NbIr3In2 in P4/mmm | DFT-r2SCAN | electrons per atom (filled shells, In 5p) 2.2 | band centre from the Fermi level (filled shells, In 5p) -4.64 eV
strontium copper gallium fluoride (SrCu2GaF8) in P-1, triclinic | r²SCAN+U | net moment 0.1 μB/atom
scandium iron boride (Sc2FeB6) in Pbam, orthorhombic | DFT-r2SCAN | permittivity at 633 nm (ε1) 9.8 | permittivity at 633 nm (ε2) 18
intermetallic CrNi2Ga in P4/mmm, tetragonal | MACE-MPA-0 (machine-learned potential) | energy of formation -0.1 eV/atom
cesium nitrate (CsNO3) in R3m, rhombohedral | DFT-PBEsol (remark: doubtful) | hole mass (harmonic mean over directions) 7.542 m_e
lithium metagermanate (Li2GeO3) in Cmc2_1, orthorhombic | r²SCAN+D3 | bulk modulus 80 GPa
Rb8Sb2Po in Immm, orthorhombic | r²SCAN+rVV10 | electrons per atom (filled shells, Rb 4p) 6.0 | band centre from the valence band top (filled shells, Rb 4p) -12.38 eV | electrons per atom (filled shells, Sb 5s) 1.8 | band centre from the valence band top (filled shells, Sb 5s) -7.20 eV | electrons per atom (filled shells, Sb 5p) 4.8 | band centre from the valence band top (filled shells, Sb 5p) -0.34 eV
intermetallic FeNiAl2 in Fm-3m, cubic | DFT-r2SCAN | elastic constant (C11) 244 GPa | elastic constant (C12) 103 GPa | elastic constant (C44) 139 GPa
Sc2MgAu4Al in R-3m | DFT-r2SCAN | elastic constant (C11) 163 GPa | elastic constant (C12) 98.8 GPa | elastic constant (C13) 83.9 GPa | elastic constant (C33) 184 GPa | elastic constant (C44) 21.1 GPa | elastic constant (C14) -7.5 GPa
Sc2CF2 in P-3m1 | diffusion Monte Carlo on cohesion (with LDA's fixed nodes, against r²SCAN+rVV10) | correction by diffusion Monte Carlo to the cohesive energy -0.28 eV per atom
strontium calcium iron oxide (SrCaFeO4) in I4mm, tetragonal | r²SCAN+U | mean Bader basin volume (Sr) 15.6 Å³ | mean Bader basin volume (Ca) 12.2 Å³ | mean Bader basin volume (Fe) 6.5 Å³ | mean Bader basin volume (O) 13.4 Å³
intermetallic Ca2Pd4Ga3Al in P-4m2, tetragonal | DFT-r2SCAN | shear modulus 23.0 GPa | Young's modulus 63.8 GPa | Poisson ratio 0.39 | density 6.62 g/cm³ | hydrostatic bulk modulus 93.9 GPa | universal anisotropy index 1.8